VW2Se2S4 [P3m1] by r2SCAN+rVV10 shifted to the HSE06 gap → n⊥c (λ = 589 nm) 4.05, real part of the refractive index for E ∥ c at 589 nm 3.12
Cs3ErY2S6 (cesium erbium yttrium sulfide) [C2/m] by r2SCAN+rVV10 shifted to the HSE06 gap → refractive index at 589 nm normal to the ab plane 2.22, refractive index na at 589 nm 2.28, refractive index nb at 589 nm 2.28
C19H15FO2 [P-1] by r2SCAN+rVV10 shifted to the HSE06 gap → refractive index at 589 nm in a direction 44° from the b axis 1.74, n at 589 nm along the indicatrix axis 19° from the crystallographic c axis 1.84, principal refractive index at 589 nm (27° from a) 2.05
BiInF6 (bismuth indium fluoride) [R-3] by r2SCAN shifted to the HSE06 gap + SOC → n⊥c (λ = 589 nm) 1.62, real part of the refractive index for E ∥ c at 589 nm 1.63
C8H4N2O2 [P2_1/c] by r2SCAN+rVV10 shifted to the HSE06 gap → refractive index nb at 589 nm 1.66, n at 589 nm along the indicatrix axis 21° from the crystallographic c axis 1.92, principal refractive index at 589 nm (29° from a) 2.23
F1 H3 K1 O3 P1 [P2_1/c] by r2SCAN shifted to the HSE06 gap → refractive index nb at 589 nm 1.47, RI at 589 nm (close to the ab-plane normal) 1.48, principal refractive index at 589 nm (5° from a) 1.49
AgHg2GaTe4 (silver mercury gallium telluride) [I-42m] by r2SCAN+rVV10 shifted to the HSE06 gap → n⊥c (λ = 589 nm) 3.97, real part of the refractive index for E ∥ c at 589 nm 3.94
C15H12O2S [P-1] by r2SCAN+rVV10 shifted to the HSE06 gap → n at 589 nm along the indicatrix axis 48° from the crystallographic c axis 1.63, refractive index at 589 nm in a direction 36° from the b axis 1.95, principal refractive index at 589 nm (45° from a) 2.24
La5AgTe8 (lanthanum silver telluride) [I-4] by r2SCAN shifted to the HSE06 gap + SOC → n⊥c (λ = 589 nm) 4.25, real part of the refractive index for E ∥ c at 589 nm 4.04
Ca2FeReO6 [P21/c] by r2SCAN+U shifted to the HSE06 gap → refractive index nb at 589 nm 0.92, principal refractive index at 589 nm (7° from a) 0.94, RI at 589 nm (close to the ab-plane normal) 1.34
Cs1 F6 Ga3 O6 Se2 [P6_3mc] by r2SCAN shifted to the HSE06 gap → n⊥c (λ = 589 nm) 1.68, real part of the refractive index for E ∥ c at 589 nm 1.60
LaBi4Fe5O15 (lanthanum bismuth iron oxide) [P1] by r2SCAN+U shifted to the HSE06 gap → refractive index at 589 nm in a direction 35° from the b axis 2.49, principal refractive index at 589 nm (37° from a) 2.59, n at 589 nm along the indicatrix axis 38° from the crystallographic c axis 2.60
RbTlAu2Se2 [Amm2] by r2SCAN+rVV10 shifted to the HSE06 gap → refractive index na at 589 nm 3.11, refractive index nb at 589 nm 2.76, real part of the refractive index for E ∥ c at 589 nm 2.96
Fe2GaO4 (iron gallium oxide) [C2/c] by r2SCAN+U shifted to the HSE06 gap → refractive index nb at 589 nm 2.03, RI at 589 nm (close to the ab-plane normal) 2.03, principal refractive index at 589 nm (4° from a) 2.29
NaCeVF6 (sodium cerium vanadium fluoride) [P-31c] by r2SCAN+U shifted to the HSE06 gap → n⊥c (λ = 589 nm) 1.55, real part of the refractive index for E ∥ c at 589 nm 1.47
Sn5F12 [P21/c] by r2SCAN shifted to the HSE06 gap → refractive index nb at 589 nm 1.76, n at 589 nm along the indicatrix axis 21° from the crystallographic c axis 1.76, principal refractive index at 589 nm (16° from a) 1.79
AgMoF6 (silver molybdenum fluoride) [P-1] by r2SCAN+U shifted to the HSE06 gap → principal refractive index at 589 nm (40° from a) 1.83, refractive index at 589 nm in a direction 6° from the b axis 1.95, n at 589 nm along the indicatrix axis 44° from the crystallographic c axis 2.06
BaU2O7 (barium diuranate) [I4_1/amd] by r2SCAN shifted to the HSE06 gap + SOC → n⊥c (λ = 589 nm) 2.17, real part of the refractive index for E ∥ c at 589 nm 1.90
ZnP4 (zinc tetraphosphide) [P2_1/c] by r2SCAN shifted to the HSE06 gap → principal refractive index at 589 nm (44° from a) 3.79, refractive index nb at 589 nm 4.04, n at 589 nm along the indicatrix axis 34° from the crystallographic c axis 4.14
ordered KLi2Sb0.5As0.5 [Pmm2] by r2SCAN shifted to the HSE06 gap → refractive index na at 589 nm 2.73, refractive index nb at 589 nm 2.95, real part of the refractive index for E ∥ c at 589 nm 2.99
At1 F1 Hg1 [P-1] by r2SCAN+rVV10 shifted to the HSE06 gap → refractive index nb at 589 nm 1.99, n at 589 nm along the indicatrix axis 12° from the crystallographic c axis 2.53, principal refractive index at 589 nm (20° from a) 3.12
RhVO4 (rhodium vanadate) [Cmcm] by r2SCAN shifted to the HSE06 gap → refractive index na at 589 nm 2.57, refractive index nb at 589 nm 2.76, real part of the refractive index for E ∥ c at 589 nm 2.62
NaFeHfS3 (sodium iron hafnium sulfide) [P-1] by r2SCAN shifted to the HSE06 gap → n at 589 nm along the indicatrix axis 13° from the crystallographic c axis 2.49, refractive index at 589 nm in a direction 13° from the b axis 2.50, principal refractive index at 589 nm (31° from a) 3.27
LaAcNpN4 (lanthanum actinium neptunium nitride) [I4mm] by r2SCAN shifted to the HSE06 gap → n⊥c (λ = 589 nm) 3.29, real part of the refractive index for E ∥ c at 589 nm 3.44